Simulation summary

* Ba2OsBiO6 in R-3, No. 148: MACE-MPA-0 (machine-learned potential) (remark: not the ground state) unit-cell volume (hexagonal axes, 30 atoms) 476.3 Å³, volume per atom 15.88 Å³
* tau-boride Zr2Co21B6: r²SCAN volume of the conventional unit cell 1172 Å³, number of atoms in the cell 116
* Na2NiTiO4 in Pmma, No. 51: r2SCAN+U unit cell volume (16 atoms) 168.2 Å³
* CsIr2Al9 in P6/mmm, No. 191: r²SCAN unit cell volume 237.5 Å³, number of formula units Z 1
* SnPbSSe in Pm, No. 6: rev-vdW-DF2 conventional cell volume 214.7 Å³, number of atoms in the cell 8
* La2Ag4InGa in R-3m, No. 166: LDA unit cell volume (hexagonal axes) 507.1 Å³, number of atoms in the cell 24
* InScO3 in C2/m, No. 12: SevenNet-0 (machine-learned potential) unit cell volume 261.3 Å³, number of formula units Z 4
* MgCuBiBr in P4/mmm, No. 123: LDA conventional cell volume (Z = 1) 91.01 Å³
* SrCaMn2Bi4 in P4mm, No. 99: LDA (remark: not the ground state) unit cell volume 206.7 Å³, number of formula units Z 1, volume per atom 25.83 Å³
* ScFe5 in P6/mmm, No. 191: GGA-PBEsol unit cell volume (Z = 1) 75.88 Å³
* CuIn3Te5 in Cc: r2SCAN+rVV10 volume of the conventional unit cell (36 atoms) 1197 Å³
* CoNi3Ge4 in Pmn21, No. 31: r²SCAN unit cell volume 210.4 Å³, number of formula units Z 2, volume per atom 13.15 Å³
* AcZnPO in P4/nmm, No. 129: r²SCAN unit-cell volume 155.6 Å³, number of atoms in the cell 8
* MgZrAl in P-62m, No. 189: r²SCAN volume of the unit cell (9 atoms) 178.9 Å³
* Sc3ZrAs4 in Cmmm: r²SCAN unit cell volume 326.2 Å³, number of formula units Z 2
* CsLi3Zn2Se4 in I-4m2, No. 119: r²SCAN unit cell volume 465.0 Å³, number of formula units Z 2